Simulation summary

When ThB4O8 (C2/c, no. 15) is calculated with r²SCAN, the mean phonon frequency (Th) is 117 cm-1, the mean phonon frequency (B) is 856 cm-1 and the mean phonon frequency (O) is 583 cm-1.

When Fe14MnGe (Cmmm, no. 65) is calculated with r²SCAN, the electrons per atom (filled shells, Ge 4p) is 3.4 and the band centre from the Fermi level (filled shells, Ge 4p) is -4.45 eV.

When GaCuF5 (Immm, no. 71) is calculated with r²SCAN, the mean electron mass is 9.90 m_e.

We ran r²SCAN+rVV10 on Sn2InTlCl8 (P-1, no. 2) and found that its nearest neighbours (In–Cl) is 2.48 Å, its nearest neighbours (Sn–Cl) is 2.57 Å and its nearest neighbours (Tl–Cl) is 3.13 Å.

We ran r²SCAN+rVV10 on a film of Ir(001) on MoSi-ended Mo3Si(001) (remark: this method failed its lab check) and found that its work of separation is 5.41 J/m², its work of adhesion (at most twice the metal's surface energy) is 5.41 J/m² and its contact angle is 58 degrees.

When Y4Fe4Ga (C2/m) is calculated with r²SCAN, the density is 5.77 g/cm³.

We ran GGA-PBEsol on Mg4TeO7 (R3) (remark: doubtful: the cell and its end members may not have kept one structure) and found that its energy of mixing from MgO2 and MgTe2 in the Pa-3 structure is 235.0 meV/atom.

When Mg30FeSnO32 (P4/mmm) is calculated with r²SCAN+U, the electrons per atom (filled shells, O 2p) is 5.5 and the band centre from the valence band top (filled shells, O 2p) is -5.20 eV.